Computed values

Task: estimate the PET-OMAD-S (machine-learned potential) result for Rb2FBr (space group P4/mbm).
Answer: unit cell volume (8 atoms) 237.8 Å³

Q: What does r²SCAN give for CsYS2 (space group R-3m)?
A: The cell volume (hexagonal axes) is 349.9 Å³, the number of atoms in the cell is 12 and the volume per atom is 29.16 Å³.

Task: estimate the GGA-PBE result for Na2TaNbS6 (space group Fm-3m).
Answer: conventional cell volume 903.8 Å³, number of formula units Z 4 and volume per atom 22.59 Å³

Task: estimate the GGA-PBEsol result for Ru2FeSn (space group Fm-3m).
Answer: unit cell volume (Z = 4) 232.4 Å³

Q: What does r2SCAN+rVV10 give for La2SbO (space group P4/nmm)?
A: The volume of the conventional unit cell (8 atoms) is 205.5 Å³.

Q: What does r²SCAN give for Ca2Ta2O7 (calcium pyrotantalate) (space group P2_1)?
A: The unit cell volume (Z = 4) is 561.9 Å³ and the volume per atom is 12.77 Å³.

Task: estimate the PBE+D3(BJ) result for Ge2S3Te (space group P3m1).
Answer: unit cell volume 126.5 Å³, number of formula units Z 1 and volume per atom 21.09 Å³

Q: What does rev-vdW-DF2 give for GeBi3SbTe7 (space group P3m1)?
A: The volume of the conventional unit cell is 396.5 Å³, the number of formula units Z is 1 and the volume per atom is 33.04 Å³.

Q: What does GGA-PBEsol give for CaFeNiSi2 (space group I-4m2)?
A: The unit cell volume (10 atoms) is 147.0 Å³.

Q: What does OFR2 give for SbAlO3 (space group Cm)?
A: The unit cell volume is 118.1 Å³ and the number of formula units Z is 2.

Q: What does HSE06 give for PdSe2 (palladium diselenide) (space group C2/m)?
A: The cell volume V (6 atoms) is 121.3 Å³.

Task: estimate the r²SCAN result for TiNb2Ir4Al (space group R-3m).
Answer: unit cell volume (hexagonal axes, 24 atoms) 369.9 Å³ and volume per atom 15.41 Å³

Q: What does r²SCAN give for LiTi2O4 spinel?
A: The cell volume (56 atoms) is 588.6 Å³.

Task: estimate the rSCAN result for TlRbSe (space group F-43m).
Answer: conventional cell volume 473.0 Å³ and number of formula units Z 4

Q: What does rev-vdW-DF2 give for Cs3Ag2AuCl6 (space group C2/m)?
A: The cell volume is 1177 Å³, the number of atoms in the cell is 24 and the volume per atom is 49.04 Å³.

Task: estimate the GGA-PBEsol result for tetragonal perovskite strontium hafnate.
Answer: unit cell volume 268.8 Å³ and number of atoms in the cell 20